DFT results

At the a fit to the RPA's screening (on r2SCAN's bands) level, HfF4 (C2/c) shows an inverse screening length μ of 1.45 Å⁻¹.
At the r2SCAN+rVV10 level, CsTe3Se (P-1) shows a formation energy relative to the convex hull of 46 meV per atom, an E_coh of 2.67 eV/atom, a crystal density of 5.06 g/cm3 and a formation energy E_f calculated with spin–orbit coupling (SOC) of -0.474 eV/atom.
According to r2SCAN+rVV10 with HSE06 band edges, a Si3Ge (112) [P-4m2] [diamond structure (110)]/LiZnP (110) [F-43m] junction has a valence band discontinuity ΔE_v (positive if higher in Si3Ge) of 0.27 eV and a conduction band discontinuity ΔE_c (positive if higher in Si3Ge) of -0.76 eV.
According to r2SCAN shifted to the HSE06 gap + SOC, PaSbH2 (R-3m) has a long-wavelength refractive index of 5.67, a high-frequency dielectric constant of 32.2, a refractive index n (λ = 589 nm) of 4.13, an optical birefringence (λ → ∞) of 1.366, an optical birefringence at 589 nm of 0.849 and a lowest photon energy with direct absorption coefficient α_dir ≥ 1 μm⁻¹ of 0.40 eV.
According to r2SCAN+rVV10, AlSi2Te6 (C2/c) has an elastic constant C11 of 32.9 GPa, an elastic constant C12 of 5.0 GPa, an elastic constant C13 of 15.8 GPa, an elastic constant C22 of 22.3 GPa, an elastic constant C23 of 5.1 GPa and an elastic constant C33 of 58.0 GPa.
According to r2SCAN meta-GGA, CaPd2B (P6_222) has an Im ε_inter at ħω = 0.5 eV of 71, an Im ε_inter at ħω = 0.75 eV of 29, an Im ε_inter at ħω = 1 eV of 29, an Im ε_inter at ħω = 1.25 eV of 31, an Im ε_inter at ħω = 1.5 eV of 21 and an Im ε_inter at ħω = 2 eV of 15.
According to DFT (PBEsol), a neutral Sr vacancy (next to 2 S and 4 Se) in Sr4SSe3 (P2/c) (32-atom cell, from the pure elements) (remark: doubtful) has a ΔE_f of 7.02 eV.
At the r2SCAN meta-GGA level, MgZrNi2 (Fm-3m) (+2.25% shear strain between [001] and [110]) shows a DOS within ~0.2 eV of E_F of 0.689 states/eV per atom, an average v_F of 4.791 10⁵ m/s, a strain energy per atom of 1.631 meV per atom and a shear stress of 1.506 GPa.
At the DFT (PBEsol) level, scheelite-type HfSiO4 (I4_1/a) shows a minimum optical phonon frequency ω_min at the Γ point (imaginary modes negative) of 148.6 cm⁻¹, an average high-frequency dielectric constant of 4.368, an orientationally averaged refractive index in the long-wavelength limit of 2.090 and a birefringence Δn (n_e − n_o) of -0.015. Experiment gives HfSiO4 (phase not stated) an electronic permittivity of 3.8.
At the EV93 level, the (101) surface of Ta5RhPt4 (P4/mmm) (11.1 Å film) shows a calculated bandgap energy of 0.00 eV.
According to r2SCAN meta-GGA, MgCd4O5 (I-4) (at 300 K) has a lattice component of thermal conductivity (κ_l) of 7.7 W m-1 K-1, a phonon thermal conductivity of the isotopically pure crystal of 7.8 W m-1 K-1, a lattice thermal conductivity at a grain size of 100 nm of 4.1 W m-1 K-1, a lattice thermal diffusivity α_L of 3.4 mm²/s, a volumetric heat capacity at constant volume of 2.24 MJ/(m³ K) and a heat-capacity-weighted phonon–phonon linewidth in per cent of frequency of 1.3.
According to r2SCAN meta-GGA, Mg2HfO4 (C2/m) (at 600 K) has a lattice thermal conductivity along the a axis within a single 100 nm grain of 2.7 W m-1 K-1, an intragranular κ_lat along the b axis (grain size 100 nm) of 5.8 W m-1 K-1 and a κ_L ∥ c (within one 100 nm grain) of 3.2 W m-1 K-1.